Calculated properties

Calculations on CoFeSi2 [P21, no. 4] with r2SCAN meta-GGA yield a shear modulus of 145 GPa, a Young's modulus of 361 GPa, a Poisson ratio of 0.24, a density of 6.63 g/cm³, a hydrostatic bulk modulus of 234 GPa and a universal anisotropy index of 0.02. Calculations on AlYGe2 [I4/mmm, no. 139] with r2SCAN meta-GGA yield a shear modulus of 45.4 GPa, a Young's modulus of 111 GPa, a Poisson ratio of 0.22, a density of 5.36 g/cm³, a hydrostatic bulk modulus of 64.6 GPa and a universal anisotropy index of 0.35. Calculations on PdRhLaGe2 [P4/nmm, no. 129] with r2SCAN meta-GGA yield a shear modulus of 53.1 GPa, a Young's modulus of 140 GPa, a Poisson ratio of 0.32, a density of 8.63 g/cm³, a hydrostatic bulk modulus of 129 GPa and a universal anisotropy index of 0.24. With r2SCAN meta-GGA, we obtain for Rh2CrMg [P4/mmm, no. 123] a shear modulus of 76.9 GPa, a Young's modulus of 198 GPa, a Poisson ratio of 0.29, a density of 8.25 g/cm³, a hydrostatic bulk modulus of 155 GPa and a universal anisotropy index of 0.80. With r2SCAN meta-GGA, we obtain for Zr5CN4 [C2/m, no. 12] a shear modulus of 165 GPa and a Young's modulus of 407 GPa. With r²SCAN+rVV10, we obtain for SrAg5Te4 [Immm] a shear modulus of 7.9 GPa, a Young's modulus of 22.5 GPa, a Poisson ratio of 0.42, a density of 6.88 g/cm³, a hydrostatic bulk modulus of 39.9 GPa and a universal anisotropy index of 3.1. Calculations on InFe4Sb12 [Im-3, no. 204] with r2SCAN meta-GGA yield a shear modulus of 52.1 GPa, a Young's modulus of 126 GPa, a Poisson ratio of 0.21, a density of 7.56 g/cm³, a hydrostatic bulk modulus of 72.7 GPa and a universal anisotropy index of 0.31. With r2SCAN meta-GGA, we obtain for Ga4Co5Fe [P4/mmm, no. 123] a shear modulus of 96 GPa and a Young's modulus of 246 GPa. Calculations on CrMo3B4 [Imm2, no. 44] with r2SCAN meta-GGA yield a shear modulus of 214 GPa, a Young's modulus of 516 GPa, a Poisson ratio of 0.21, a density of 8.02 g/cm³, a hydrostatic bulk modulus of 293 GPa and a universal anisotropy index of 0.06. Calculations on FeF3 (iron(III) fluoride) [I41/amd, no. 141] with r²SCAN+U yield a shear modulus of 40 GPa and a Young's modulus of 106 GPa. Calculations on MoN2F5 [Immm] with r²SCAN+U+rVV10 yield a shear modulus of 10.5 GPa, a Young's modulus of 26.3 GPa, a Poisson ratio of 0.26, a density of 2.83 g/cm³, a hydrostatic bulk modulus of 9.9 GPa and a universal anisotropy index of 15. Calculations on SnGaPt2 [P-6m2, no. 187] with r2SCAN meta-GGA yield a shear modulus of 42.1 GPa, a Young's modulus of 115 GPa, a Poisson ratio of 0.37, a density of 12.8 g/cm³, a hydrostatic bulk modulus of 148 GPa and a universal anisotropy index of 3.1. With r2SCAN meta-GGA, we obtain for Al2Mn3B3 [Cmcm, no. 63] a shear modulus of 125 GPa and a Young's modulus of 286 GPa. With r2SCAN meta-GGA, we obtain for In4AuSr [Cmcm, no. 63] a shear modulus of 23.7 GPa, a Young's modulus of 61.7 GPa, a Poisson ratio of 0.30, a density of 8.03 g/cm³, a hydrostatic bulk modulus of 51.9 GPa and a universal anisotropy index of 0.69. Calculations on CsSc2Zr2N5 [Cmmm] with r2SCAN meta-GGA yield a shear modulus of 73 GPa and a Young's modulus of 189 GPa. With r2SCAN meta-GGA, we obtain for SnInPt6 [P4/mmm, no. 123] a shear modulus of 73.3 GPa, a Young's modulus of 198 GPa, a Poisson ratio of 0.35, a density of 18 g/cm³, a hydrostatic bulk modulus of 222 GPa and a universal anisotropy index of 0.11. With r²SCAN+rVV10, we obtain for HfSe3 (hafnium triselenide) [P21/m, no. 11] a shear modulus of 24 GPa and a Young's modulus of 61 GPa. With r2SCAN meta-GGA, we obtain for SnPtRuSc [I-4m2, no. 119] a shear modulus of 85.0 GPa, a Young's modulus of 220 GPa, a Poisson ratio of 0.29, a density of 11.4 g/cm³, a hydrostatic bulk modulus of 177 GPa and a universal anisotropy index of 0.27. Calculations on IrY6O12 [R-3, no. 148] with r2SCAN meta-GGA yield a shear modulus of 71.6 GPa, a Young's modulus of 186 GPa, a Poisson ratio of 0.30, a density of 5.95 g/cm³, a hydrostatic bulk modulus of 155 GPa and a universal anisotropy index of 0.10. With r2SCAN meta-GGA, we obtain for MgCuBaSe3 [Cmcm, no. 63] a shear modulus of 18.7 GPa, a Young's modulus of 49.5 GPa, a Poisson ratio of 0.32, a density of 5.27 g/cm³, a hydrostatic bulk modulus of 45.6 GPa and a universal anisotropy index of 1.1. Calculations on NiSmP [P63/mmc, no. 194] with r2SCAN meta-GGA yield a shear modulus of 62.2 GPa, a Young's modulus of 161 GPa, a Poisson ratio of 0.29, a density of 7.52 g/cm³, a hydrostatic bulk modulus of 125 GPa and a universal anisotropy index of 0.22. With r²SCAN+rVV10, we obtain for ordered Ta1.5Nb0.5Se [P4mm, no. 99] a shear modulus of 51.4 GPa, a Young's modulus of 128 GPa, a Poisson ratio of 0.25, a density of 11.7 g/cm³, a hydrostatic bulk modulus of 65.4 GPa and a universal anisotropy index of 2.7. Calculations on MnPbLi4O6 [C2/c, no. 15] with r²SCAN+U yield a shear modulus of 47 GPa and a Young's modulus of 121 GPa. Calculations on MnPd8Pt2 [C2/m] with r2SCAN meta-GGA yield a shear modulus of 62.8 GPa, a Young's modulus of 170 GPa, a Poisson ratio of 0.35, a density of 13.1 g/cm³, a hydrostatic bulk modulus of 190 GPa and a universal anisotropy index of 1.1. Calculations on Mg3LaAs3 [P63/mmc, no. 194] with r²SCAN+rVV10 yield a shear modulus of 34.8 GPa, a Young's modulus of 87.2 GPa, a Poisson ratio of 0.25, a density of 4.10 g/cm³, a hydrostatic bulk modulus of 58.6 GPa and a universal anisotropy index of 0.07. With r2SCAN meta-GGA, we obtain for SnCuF6 [P-1, no. 2] a shear modulus of 23.1 GPa, a Young's modulus of 54.2 GPa, a Poisson ratio of 0.17, a density of 4.68 g/cm³, a hydrostatic bulk modulus of 22.8 GPa and a universal anisotropy index of 3.1. Calculations on BaScIn [P4/nmm] with r2SCAN meta-GGA yield a shear modulus of 18.6 GPa, a Young's modulus of 46.7 GPa, a Poisson ratio of 0.26, a density of 4.69 g/cm³, a hydrostatic bulk modulus of 32.1 GPa and a universal anisotropy index of 0.70. With r²SCAN+rVV10, we obtain for PrRb2Cl5 [Pnma, no. 62] a shear modulus of 12.0 GPa, a Young's modulus of 30.4 GPa, a Poisson ratio of 0.27, a density of 3.46 g/cm³, a hydrostatic bulk modulus of 20.9 GPa and a universal anisotropy index of 0.72. Calculations on Al3Cu12Ge [P4/mmm, no. 123] with r2SCAN meta-GGA yield a shear modulus of 53.2 GPa, a Young's modulus of 143 GPa, a Poisson ratio of 0.34, a density of 7.83 g/cm³, a hydrostatic bulk modulus of 150 GPa and a universal anisotropy index of 2.6. Calculations on HfZr2Rh3 [Immm] with r²SCAN+rVV10 yield a shear modulus of 64 GPa and a Young's modulus of 173 GPa. Calculations on IrRh3La2Ge4 [P-4m2, no. 115] with r2SCAN meta-GGA yield a shear modulus of 74.2 GPa, a Young's modulus of 187 GPa, a Poisson ratio of 0.26, a density of 9.50 g/cm³, a hydrostatic bulk modulus of 128 GPa and a universal anisotropy index of 0.36. With r²SCAN+rVV10, we obtain for C8H8HoNO9 [P-1, no. 2] a shear modulus of 11.8 GPa, a Young's modulus of 31.7 GPa, a Poisson ratio of 0.35, a density of 2.65 g/cm³, a hydrostatic bulk modulus of 31.7 GPa and a universal anisotropy index of 7.2.